Crystal; Space group; Case; Method; Remark; Result
PbAm2O2; I4/mmm; -; DFT-r2SCAN; -; N(EF) including spin-orbit coupling 1.27 per eV per atom
ML α-In2Se3 (tetrahedral indium down)/zirconium silicon selenide; -; -; r2SCAN+rVV10 with HSE06 band edges; this method failed a lab check: a barrier's change between two contacts, against spectra; "n-type Schottky barrier 0.876 eV; p-type Schottky barrier 0.662 eV"
Zn2Ga3Al4; C2/m; -; DFT-r2SCAN; -; average volume per atom 16.0 Å³/atom
PdAu8Zn2; C2/m; -; DFT-r2SCAN; -; worst-axis ρ0λ 10.9 ×10⁻¹⁶ Ω m²
BaNbO3; P63/mmc; electrons; HSE06 + SOC; -; "Seebeck coefficient at 600 K and a carrier concentration of 1e+18 cm⁻³ -641 μV K⁻¹; Seebeck coefficient at 600 K and a carrier concentration of 1e+19 cm⁻³ -449 μV K⁻¹; Seebeck coefficient at 600 K and a carrier concentration of 1e+20 cm⁻³ -258 μV K⁻¹; Seebeck coefficient at 600 K and a carrier concentration of 1e+21 cm⁻³ -100 μV K⁻¹"
(112)-oriented LaCo2AsN surface; Cmcm; -; DFT-r2SCAN; -; γ_surf 0.95 J m⁻²
ordered Mg0.75Cd0.25Te; P-43m; -; r2SCAN+rVV10; -; asymmetry parameter η of the Te EFG tensor 0.00
TlHCl2; I4/mcm; -; r2SCAN+rVV10 shifted to the HSE06 gap; -; "direct absorption onset at α = 1 μm⁻¹ 4.07 eV; calculated absorption onset relative to the band gap 0.59 eV; direct absorption onset at α = 10 μm⁻¹ 5.01 eV; α_dir(589 nm) 0.00 per μm; photovoltaic efficiency limit of a 0.5 μm film from direct optical transitions 0.0 %"
HfZr2AgN; P4/mmm; -; DFT-r2SCAN; -; "CIELAB lightness L* 76; a* 2; CIE b* -1; C* value in CIELAB color space 2"
WFe4Be2Si; I4/mcm; -; DFT-r2SCAN; -; "mass per unit volume 8.26 g/cm^3; cohesive energy (E_coh) 4.89 eV atom⁻¹; DOS(EF) 0.373 per eV per atom"
La2Y2O5(O2); P-3m1; -; DFT-r2SCAN; -; net magnetization 0.00 Bohr magnetons per atom
Pt(111) on Sc2Si2O7(110) (thortveitite structure); -; -; r2SCAN+rVV10; -; interfacial spacing d 2.13 angstrom
Ag2SiTe3; Cc; (11-1) surface, ending in Te over Te and Si, from the bulk band edges; r2SCAN+rVV10; -; surface ionisation energy 4.95 eV
BaSn2Te3; P-3m1; -; r2SCAN+rVV10; -; "single-crystal elastic constant C11 68.6 GPa; single-crystal elastic constant C12 17.4 GPa; single-crystal elastic constant C13 32.7 GPa; single-crystal elastic constant C33 64.1 GPa; single-crystal elastic constant C44 39.2 GPa; single-crystal elastic constant C14 18.1 GPa"
La3HfN4; Cmmm; -; DFT-r2SCAN; -; "N(EF) including spin-orbit coupling 0.19 per eV per atom; SOC-corrected cohesive energy 6.17 eV atom⁻¹"
GdIn3; Pm-3m; -; DFT-r2SCAN; -; DOS at the Fermi level 0.46 per eV per atom
LiCuInGaTe4; I-4; -; GAM; -; E_form -0.35 eV atom⁻¹
hexagonal YGaO3; P63cm; -; DFT-r2SCAN; -; phonon thermal conductivity κph in the direction where it is highest, from the Boltzmann equation with r2SCAN at 300 K 14.72 W m-1 K-1
V2FePd5; Pbam; -; DFT-r2SCAN; -; "electron occupation of the 3d subshell per vanadium atom 3.7; mean energy of the filled vanadium 3d states measured from the Fermi level -1.85 eV; electron occupation of the 3d subshell per iron atom 6.5; mean energy of the filled iron 3d states measured from the Fermi level -3.46 eV; electron occupation of the 4d subshell per palladium atom 9.3; mean energy of the filled palladium 4d states measured from the Fermi level -3.40 eV"
Pt6InSi; P4/mmm; -; MVS; -; near-Fermi-level density of states (DOS, window half-width ≈ 0.2 eV) 0.496 states/eV per atom
Sr6TeSe2S3; C2/m; -; r2SCAN+rVV10; -; "band gap pressure coefficient -56.1 meV/GPa; calculated derivative of the band gap with respect to ln V 2.68 eV; calculated volume deformation potential of the minimum direct band gap 2.56 eV; inverse volume compressibility 47.8 GPa"
ordered Hf0.5Zr0.5Al; P4/mmm; -; DFT-r2SCAN; -; "ε2 at 3 eV excluding the intraband (Drude) term 15; ε2 at 5 eV excluding the intraband (Drude) term 9.9"
LaYCu2O4; P-6m2; 2/2 superlattice; SevenNet-l3i5 (machine-learned potential); -; average volume per atom 17.1 Å³/atom
Sm3Si6N11; P4bm; -; DFT-r2SCAN; -; "single-crystal elastic constant C11 297 GPa; single-crystal elastic constant C12 136 GPa; single-crystal elastic constant C13 65.3 GPa; single-crystal elastic constant C33 311 GPa; single-crystal elastic constant C44 94.8 GPa; single-crystal elastic constant C66 146 GPa"